r²SCAN gives RbSbB<sub>2</sub>O<sub>6</sub> in Cc (remark: signs depend on the cell's orientation) a second-harmonic coefficient (d32) of -0.67 pm/V, a second-harmonic coefficient (d12) of -0.61 pm/V, a second-harmonic coefficient (d33) of 0.42 pm/V, a second-harmonic coefficient (d11) of -0.31 pm/V, a second-harmonic coefficient (d31) of 0.29 pm/V and a second-harmonic coefficient (d13) of 0.03 pm/V.
r²SCAN gives BiGaO<sub>2</sub>S in P4mm (remark: signs depend on the cell's orientation) a second-harmonic coefficient (d31) of -15.9 pm/V and a second-harmonic coefficient (d33) of 5.03 pm/V.
r²SCAN predicts that Sr3B6O11F2 in P21 (remark: signs depend on the cell's orientation) has a second-harmonic coefficient (d22) of 1.11 pm/V, a second-harmonic coefficient (d16) of -0.75 pm/V, a second-harmonic coefficient (d14) of -0.52 pm/V and a second-harmonic coefficient (d23) of -0.34 pm/V.
r²SCAN predicts that Ag<sub>2</sub>ZnScF<sub>7</sub> in Imm2 (remark: signs depend on the cell's orientation) has a second-harmonic coefficient (d32) of 0.13 pm/V, a second-harmonic coefficient (d33) of 0.13 pm/V and a second-harmonic coefficient (d31) of 0.10 pm/V.
r²SCAN predicts that C<sub>8</sub>H<sub>4</sub>O<sub>4</sub>Sn in C2 (remark: signs depend on the cell's orientation) has a second-harmonic coefficient (d22) of 3.03 pm/V, a second-harmonic coefficient (d23) of 2.48 pm/V, a second-harmonic coefficient (d16) of -1.25 pm/V and a second-harmonic coefficient (d14) of 1.04 pm/V.
r²SCAN gives Zn<sub>2</sub>GeSiN<sub>4</sub> in I-4 (remark: signs depend on the cell's orientation) a second-harmonic coefficient (d14) of 4.46 pm/V and a second-harmonic coefficient (d31) of -1.04 pm/V.
r²SCAN predicts that rubidium hexafluorotitanate (Rb<sub>2</sub>TiF<sub>6</sub>) in P6<sub>3</sub>mc (remark: signs depend on the cell's orientation) has a second-harmonic coefficient (d31) of 0.06 pm/V and a second-harmonic coefficient (d33) of -0.03 pm/V.
r²SCAN predicts that Sr<sub>6</sub>Y<sub>2</sub>Al<sub>4</sub>O<sub>15</sub> in C2 (remark: signs depend on the cell's orientation) has a second-harmonic coefficient (d22) of -0.56 pm/V, a second-harmonic coefficient (d23) of 0.21 pm/V, a second-harmonic coefficient (d16) of -0.02 pm/V and a second-harmonic coefficient (d14) of -0.01 pm/V.
r²SCAN gives BaSrSi<sub>4</sub>O<sub>4</sub>N<sub>4</sub> in P1 (remark: signs depend on the cell's orientation) a second-harmonic coefficient (d22) of 0.54 pm/V, a second-harmonic coefficient (d31) of -0.51 pm/V, a second-harmonic coefficient (d23) of -0.47 pm/V, a second-harmonic coefficient (d16) of 0.46 pm/V, a second-harmonic coefficient (d33) of -0.38 pm/V and a second-harmonic coefficient (d13) of 0.33 pm/V.
r²SCAN gives lithium thioantimonite (Li<sub>3</sub>SbS<sub>3</sub>) in Pna2<sub>1</sub> (remark: signs depend on the cell's orientation) a second-harmonic coefficient (d33) of 3.88 pm/V, a second-harmonic coefficient (d32) of 2.00 pm/V and a second-harmonic coefficient (d31) of 0.02 pm/V.
r²SCAN predicts that cesium molybdenyl iodate (CsMoO<sub>3</sub>(IO<sub>3</sub>)) in Pna2<sub>1</sub> (remark: signs depend on the cell's orientation) has a second-harmonic coefficient (d33) of -12.7 pm/V, a second-harmonic coefficient (d32) of -4.32 pm/V and a second-harmonic coefficient (d31) of -1.48 pm/V.
r²SCAN predicts that Ba3GeO5 in R3m (remark: signs depend on the cell's orientation) has a second-harmonic coefficient (d22) of -1.76 pm/V, a second-harmonic coefficient (d33) of 1.46 pm/V and a second-harmonic coefficient (d31) of -0.96 pm/V.